- R-3m Pt3Te4(0001) on P-4m2 InGaAs2(112) [zincblende (110)]: r2SCAN+rVV10 (remark: this method failed a lab check: work of separation) work of separation 0.37 J/m²
- Ge2MgS2Te (space group P3m1): DFT (PBEsol) elastic Debye temperature 283.4 K